Calculated properties

1. Ta2Mn2Ir2GaAl (space group P-4m2): r2SCAN electric field gradient Vzz at Mn 0.08 ×10²¹ V/m², electric field gradient asymmetry η at the manganese nucleus 0.93, size of the Mn NMR quadrupolar coupling CQ 0.641 MHz, frequency of the uppermost Mn NQR line 0.172 MHz, electric field gradient Vzz at Ga 0.11 ×10²¹ V/m², electric field gradient asymmetry η at the gallium nucleus 0.00
2. Na2FeN2 (space group Ibam): r2SCAN electric field gradient Vzz at Na 1.78 ×10²¹ V/m², electric field gradient asymmetry η at the sodium nucleus 0.94, size of the Na NMR quadrupolar coupling CQ 4.48 MHz, frequency of the uppermost Na NQR line 2.54 MHz, electric field gradient Vzz at Fe 1.57 ×10²¹ V/m², electric field gradient asymmetry η at the iron nucleus 0.79
3. ZnScInTe3 (space group Pnma): r2SCAN+rVV10 electric field gradient Vzz at Zn -1.20 ×10²¹ V/m², electric field gradient asymmetry η at the zinc nucleus 0.29, size of the Zn NMR quadrupolar coupling CQ 3.55 MHz, frequency of the uppermost Zn NQR line 1.05 MHz, electric field gradient Vzz at Sc -0.55 ×10²¹ V/m², electric field gradient asymmetry η at the scandium nucleus 0.94
4. TaSn2 (space group I4/mcm): r2SCAN electric field gradient Vzz at Ta -26.7 ×10²¹ V/m², electric field gradient asymmetry η at the tantalum nucleus 0.00, size of the Ta NMR quadrupolar coupling CQ 2050 MHz, frequency of the uppermost Ta NQR line 439 MHz, electric field gradient Vzz at Sn -24.4 ×10²¹ V/m², electric field gradient asymmetry η at the tin nucleus 0.28
5. KPb2NpO6 (space group C2/m): r2SCAN electric field gradient Vzz at K -3.54 ×10²¹ V/m², electric field gradient asymmetry η at the potassium nucleus 0.38, size of the K NMR quadrupolar coupling CQ 5.16 MHz, frequency of the uppermost K NQR line 2.64 MHz, electric field gradient Vzz at Pb 15.5 ×10²¹ V/m², electric field gradient asymmetry η at the lead nucleus 0.95
6. TlMnSbSe3 (space group P21/m): r2SCAN+rVV10 electric field gradient Vzz at Tl 5.68 ×10²¹ V/m², electric field gradient asymmetry η at the thallium nucleus 0.69, electric field gradient Vzz at Mn 1.23 ×10²¹ V/m², electric field gradient asymmetry η at the manganese nucleus 0.47, size of the Mn NMR quadrupolar coupling CQ 9.85 MHz, frequency of the uppermost Mn NQR line 2.84 MHz
7. Fr3Al2As3 (space group P21/m): r2SCAN+rVV10 electric field gradient Vzz at Al -1.88 ×10²¹ V/m², electric field gradient asymmetry η at the aluminum nucleus 0.72, size of the Al NMR quadrupolar coupling CQ 6.67 MHz, frequency of the uppermost Al NQR line 1.85 MHz
8. RbTlHfSe3 (space group P21/m): r2SCAN+rVV10 electric field gradient Vzz at Rb -7.22 ×10²¹ V/m², electric field gradient asymmetry η at the rubidium nucleus 0.07, size of the Rb NMR quadrupolar coupling CQ 23.3 MHz, frequency of the uppermost Rb NQR line 11.7 MHz, electric field gradient Vzz at Tl -10.1 ×10²¹ V/m², electric field gradient asymmetry η at the thallium nucleus 0.15
9. GaVO2 (space group C2/m): r2SCAN+U electric field gradient Vzz at Ga 0.65 ×10²¹ V/m², electric field gradient asymmetry η at the gallium nucleus 0.22, size of the Ga NMR quadrupolar coupling CQ 2.69 MHz, frequency of the uppermost Ga NQR line 1.36 MHz, electric field gradient Vzz at V -6.31 ×10²¹ V/m², electric field gradient asymmetry η at the vanadium nucleus 0.95
10. Ir2SnSi (space group Pmmn): r2SCAN electric field gradient Vzz at Sn 9.05 ×10²¹ V/m², electric field gradient asymmetry η at the tin nucleus 0.99, electric field gradient Vzz at Si 2.55 ×10²¹ V/m², electric field gradient asymmetry η at the silicon nucleus 0.31
11. NaCu4Sb2 (space group R-3m): r2SCAN electric field gradient Vzz at Na -0.14 ×10²¹ V/m², electric field gradient asymmetry η at the sodium nucleus 0.00, size of the Na NMR quadrupolar coupling CQ 0.356 MHz, frequency of the uppermost Na NQR line 0.178 MHz, electric field gradient Vzz at Sb -4.36 ×10²¹ V/m², electric field gradient asymmetry η at the antimony nucleus 0.00
12. ScRhPt6 (space group P4/mmm): r2SCAN electric field gradient Vzz at Sc -0.65 ×10²¹ V/m², electric field gradient asymmetry η at the scandium nucleus 0.00, size of the Sc NMR quadrupolar coupling CQ 3.44 MHz, frequency of the uppermost Sc NQR line 0.737 MHz, electric field gradient Vzz at Rh 2.23 ×10²¹ V/m², electric field gradient asymmetry η at the rhodium nucleus 0.00
13. ScMoFe4 (space group F-43m): r2SCAN electric field gradient Vzz at Sc 0.00 ×10²¹ V/m², electric field gradient Vzz at Mo 0.00 ×10²¹ V/m², electric field gradient Vzz at Fe -6.09 ×10²¹ V/m², electric field gradient asymmetry η at the iron nucleus 0.00
14. Sr2GaSi3 (space group Pmm2): r2SCAN electric field gradient Vzz at Ga -0.29 ×10²¹ V/m², electric field gradient asymmetry η at the gallium nucleus 0.98, size of the Ga NMR quadrupolar coupling CQ 1.21 MHz, frequency of the uppermost Ga NQR line 0.693 MHz
15. Hf4AlC2O (space group P-6m2): r2SCAN electric field gradient Vzz at Al -4.79 ×10²¹ V/m², electric field gradient asymmetry η at the aluminum nucleus 0.00, size of the Al NMR quadrupolar coupling CQ 17.0 MHz, frequency of the uppermost Al NQR line 5.09 MHz, electric field gradient Vzz at C 0.45 ×10²¹ V/m², electric field gradient asymmetry η at the carbon nucleus 0.00
16. RhBiSb (space group P21/c): r2SCAN electric field gradient Vzz at Sb -20.8 ×10²¹ V/m², electric field gradient asymmetry η at the antimony nucleus 0.57, size of the Sb NMR quadrupolar coupling CQ 273 MHz, frequency of the uppermost Sb NQR line 77.7 MHz